Calculated properties

BaPtBr4 (I4/mcm, tetragonal) was studied in r2SCAN meta-GGA, where its electric field gradient V_zz at the Br site equals 40.61 10²¹ V/m², its EFG asymmetry parameter η at Br equals 0.41, its pure quadrupole resonance frequency of Br-79 equals 155.8 MHz and its C_Q(⁷⁹Br) equals 303.1 MHz.